{"compound": "tetragonal ZrOTe", "space_group": "P4/nmm", "system": "Te_i defect, Δμ at the growth limit of lowest defect ΔHf", "method": "r2SCAN+rVV10 with HSE06 band edges", "defect formation energy ΔHD,q (q = +1, EF = EV) [eV]": 1.11, "defect formation energy ΔHD,q (q = 0, EF = EV) [eV]": 2.36}
{"compound": "Ge", "system": "Hf_Ge defect, Δμ at the growth limit of lowest defect ΔHf", "method": "r2SCAN with HSE06 band edges", "remark": "further charges may be stable", "defect formation energy ΔHD,q (q = +2, EF = EV) [eV]": 3.86, "defect formation energy ΔHD,q (q = 0, EF = EV) [eV]": 3.49, "defect formation energy ΔHD,q (q = -1, EF = EV) [eV]": 4.20, "defect formation energy ΔHD,q (q = -2, EF = EV) [eV]": 5.14, "defect formation energy ΔHD,q (q = -3, EF = EV) [eV]": 6.13, "defect formation energy ΔHD,q (q = -4, EF = EV) [eV]": 7.35}